Simulation summary

ThTl3 [Pm-3m] was studied in r2SCAN meta-GGA, where its volume per atom equals 27.7 Å3/atom.

Tl5Nb2S4Cl9 [Immm] was studied in r2SCAN+rVV10, where its zz component of the Nb electric-field-gradient tensor in its principal axis system equals 9.48 ×10²¹ V/m², its Nb-site field-gradient asymmetry parameter equals 0.31, its abs(C_Q) for Nb equals 73.3 MHz, its maximum niobium nuclear quadrupole resonance (NQR) frequency equals 12.1 MHz, its zz component of the S electric-field-gradient tensor in its principal axis system equals 18.8 ×10²¹ V/m² and its S-site field-gradient asymmetry parameter equals 0.20.

Holes in the valence band of 1:2 ordered perovskite barium magnesium niobium oxide was studied in HSE06 + spin-orbit coupling, where its (S²σ/τ)_max at T = 300 K equals 35 ×10¹⁰ W/(m K² s), its (S²σ/τ)_max at T = 600 K equals 56 ×10¹⁰ W/(m K² s) and its (S²σ/τ)_max at T = 900 K equals 64 ×10¹⁰ W/(m K² s).

RbLiCrO4 [P63] was studied in r2SCAN meta-GGA, where its shear modulus μ equals 16.3 GPa, its Young's modulus equals 42.0 GPa, its Poisson coefficient equals 0.29, its density equals 3.02 g/cm³, its bulk modulus B equals 32.1 GPa and its universal elastic anisotropy (A_U) equals 0.44.

Within r2SCAN meta-GGA, Ti5Zn [Cmmm] is found to have a magnetic moment of 0.00 μB per atom.

Ba2CeNiO5 [Cmc21] was studied in r2SCAN+U, where its zz component of the Ni electric-field-gradient tensor in its principal axis system equals 8.26 ×10²¹ V/m², its Ni-site field-gradient asymmetry parameter equals 0.48, its abs(C_Q) for Ni equals 32.4 MHz and its maximum nickel nuclear quadrupole resonance (NQR) frequency equals 16.8 MHz.

Ag2AlTi2S6 [C2/m] was studied in r2SCAN meta-GGA, where its formation energy from the elements equals -1.08 eV/atom.

GaB2As3 [Imm2] was studied in DFT (PBEsol), where its formation energy from the elements equals 0.00 eV/atom.

Within r2SCAN+rVV10, C16H32O4 [P-1] is found to have an elastic tensor component C45 of 0.3 GPa, an elastic tensor component C46 of 0.3 GPa and an elastic tensor component C56 of 0.4 GPa.

NiAuIn4 [P4/mmm] was studied in r2SCAN meta-GGA, where its density of states at the Fermi level with spin-orbit coupling equals 0.35 per eV per atom.

Mg3Ag4Al [R-3m] was studied in r2SCAN meta-GGA, where its Ag-4d N(E_F) per eV per Ag atom equals 0.029 and its Al-3p N(E_F) per eV per Al atom equals 0.38.

A neutral vacant C site (VC) in C2BiO3 [C2/m] (36-atom host supercell) was studied in r2SCAN+D3(BJ) (remark: doubtful: the result may have an error that comes from the set-up or the analysis), where its average outward displacement of the defect's nearest neighbors equals -0.868 Å.